GFN1-xTB (tight binding) run on rhombohedral Ga7P5As2 (space group R3m) finished: unit cell volume (hexagonal axes) = 962.0 Å³, number of atoms in the cell = 42
PET-OMat-S+D3(BJ) (machine-learned potential) run on trigonal PbZnTe2 (space group P3m1) finished: cell volume V = 427.0 Å³, number of formula units Z = 3
DFT (PBEsol) run on monoclinic Si (space group P21/m) finished: unit cell volume (10 atoms) = 205.9 Å³
DFT (r2SCAN) run on triclinic Ag2Mo2O7 finished: conventional cell volume = 292.4 Å³, number of formula units Z = 2, volume per atom = 13.29 Å³
DFT (PBE) run on ZrSiC2 (space group P3m1) finished: unit cell volume = 107.7 Å³, number of atoms in the cell = 8
hybrid DFT (HSE06) run on orthorhombic CuBe2AlSe4 (space group Cmc21) finished: unit cell volume = 620.2 Å³, number of atoms in the cell = 32
DFT (r2SCAN) run on LiBa4Au2 (space group P3m1) finished: cell volume = 311.6 Å³, number of atoms in the cell = 7
DFT (r2SCAN) run on orthorhombic Li2Ba2Cd (space group Immm) finished: volume of the conventional unit cell = 356.4 Å³, number of atoms in the cell = 10, volume per atom = 35.64 Å³
MACE-MPA-0 (machine-learned potential) run on cubic RbNaMnH6 (space group F-43m) finished: cell volume = 526.9 Å³, number of atoms in the cell = 36
Tersoff (force field) run on wurtzite GaN (space group P63mc) finished: unit cell volume = 45.52 Å³, number of atoms in the cell = 4
r2SCAN+SOC run on TaPt2 (space group Immm) finished: unit-cell volume = 94.55 Å³, number of formula units Z = 2
rVV10 run on gray As (space group R-3m) finished: cell volume V (hexagonal axes) = 143.4 Å³, number of atoms in the cell = 6
DFT (r2SCAN) run on Sr4BiZrV6O22 (space group P1) finished: cell volume = 481.1 Å³, number of formula units Z = 1
DFT (r2SCAN) run on rhombohedral Li3Co2Ge2 (space group R-3m) finished: volume of the conventional unit cell (hexagonal axes, Z = 3) = 268.0 Å³, volume per atom = 12.76 Å³
r2SCAN+U run on orthorhombic Ho2CrO5 (space group Pnma) finished: volume of the unit cell (32 atoms) = 411.8 Å³, volume per atom = 12.87 Å³
DFT (r2SCAN) run on monoclinic La8P4Se2S (space group C2/m) finished: volume of the conventional unit cell (30 atoms) = 877.9 Å³